Calculated properties

Calculations on Ga3AlO6 in R-3 with r2SCAN yield a specific heat at constant volume at 298 K of 0.535 J/(g K). With r2SCAN+rVV10, we obtain for Cs2RhBr4F2 in I4/mmm an E_f of -1.58 eV atom⁻¹.